DFT results

crystal, symmetry, method, mean distance from the O site to its 5 nearest neighbours [Å]
Sn3O2I2, "C2/m, no. 12", r²SCAN+rVV10, 2.480